{"formula": "Sc4MgTiOs4", "sg": "P4/m", "xc": "GGA-PBEsol", "formation energy [eV per atom]": -0.34}
{"formula": "TiWMn2", "sg": "P4/mmm", "xc": "r²SCAN", "formation energy [eV per atom]": -0.06}
{"formula": "NaBeBi", "sg": "P63/mmc", "xc": "PET-OMat-S+D3(BJ) (machine-learned potential)", "formation energy [eV per atom]": 0.06}
{"formula": "La11Zn4Al9", "sg": "Cmmm", "xc": "r²SCAN", "formation energy [eV per atom]": -0.36}
{"formula": "PuCoSn", "sg": "P-62m", "xc": "r²SCAN", "formation energy [eV per atom]": -0.30}
{"formula": "CaAs2", "sg": "P2_1/m", "xc": "AM05", "formation energy [eV per atom]": -0.78}
{"formula": "LaCo2Al10", "sg": "Cmcm", "xc": "r²SCAN", "formation energy [eV per atom]": -0.36}
{"formula": "FeInO3", "sg": "R3m", "xc": "HSE", "formation energy [eV per atom]": -1.68}
{"formula": "Cu2CrS4", "sg": "Imma", "xc": "r²SCAN", "formation energy [eV per atom]": -0.49}
{"formula": "Ta2WRu5B2", "sg": "P4/mbm", "xc": "r²SCAN", "formation energy [eV per atom]": -0.46}
{"formula": "Na4Ag", "sg": "I4_1/a", "xc": "r²SCAN", "formation energy [eV per atom]": 0.05}
{"formula": "Y5SbSe5", "sg": "C2/m", "xc": "r²SCAN+rVV10", "formation energy [eV per atom]": -2.01}
{"formula": "MnFe5Al4", "sg": "Pmm2", "xc": "r²SCAN", "formation energy [eV per atom]": -0.17}
{"formula": "Zr2Nb2CO3", "sg": "Cmmm", "xc": "r²SCAN", "formation energy [eV per atom]": -1.80}
{"formula": "LiBi3O4I2", "sg": "Amm2", "xc": "r²SCAN", "formation energy [eV per atom]": -1.32}
{"formula": "Hf3Ge", "sg": "Pm-3m", "xc": "PET-MAD-S 1.6 (machine-learned potential)", "formation energy [eV per atom]": -0.33}
{"formula": "PSN", "sg": "P4/mmm", "xc": "r²SCAN+rVV10", "formation energy [eV per atom]": -2.53}
{"formula": "Mg6Ag5Ge", "sg": "P2/m", "xc": "r²SCAN", "formation energy [eV per atom]": -0.18}
{"formula": "CaLa9Y2", "sg": "P4/mmm", "xc": "r²SCAN", "formation energy [eV per atom]": 0.00}
{"formula": "YLuGe2O7", "sg": "C2", "xc": "r²SCAN+D3(BJ)", "formation energy [eV per atom]": -2.86}
{"formula": "Ca2Pt2Cu", "sg": "Immm", "xc": "r²SCAN", "formation energy [eV per atom]": -0.83}
{"formula": "CaLu2Ru", "sg": "P4/mmm", "xc": "PET-OMat-S (machine-learned potential)", "formation energy [eV per atom]": -0.27}
{"formula": "Cs2HgSnTe4", "sg": "I-42m", "xc": "r²SCAN+rVV10", "formation energy [eV per atom]": -0.73}
{"formula": "stannic sulfide", "sg": "R-3m", "xc": "r²SCAN+rVV10", "formation energy [eV per atom]": -0.52, "experiment": "SnS2 (P-3m1): formation enthalpy = -154 kJ/mol, or -0.532 eV/atom (298 K)"}
{"formula": "Sb20S3F54", "sg": "P1", "xc": "r²SCAN+rVV10", "formation energy [eV per atom]": -2.35}
{"formula": "ordered Ga0.5Al0.5As0.5Sb0.5", "sg": "P2/m", "xc": "LAK", "remark": "doubtful: it includes the strain energy of another functional's geometry", "formation energy [eV per atom]": -0.16}
{"formula": "BaPb2", "sg": "R-3m", "xc": "r²SCAN", "formation energy [eV per atom]": -0.56}
{"formula": "superhydrous phase B (Mg10Si3O14(OH)4)", "sg": "Pnnm", "xc": "r²SCAN", "formation energy [eV per atom]": -2.70, "experiment": "formation enthalpy = -9328 kJ/mol (superhydrous B, 298 K, drop-solution calorimetry)"}
{"formula": "Na5NiO4", "sg": "Pbca", "xc": "r²SCAN+U", "formation energy [eV per atom]": -1.40}
{"formula": "LaRuCrSi2", "sg": "I-4m2", "xc": "r²SCAN", "formation energy [eV per atom]": -0.70}
{"formula": "MoCoB2", "sg": "Pnma", "xc": "GGA-PBEsol", "formation energy [eV per atom]": -0.45}
{"formula": "ZrTiPd4", "sg": "Cmcm", "xc": "r²SCAN", "formation energy [eV per atom]": -0.66}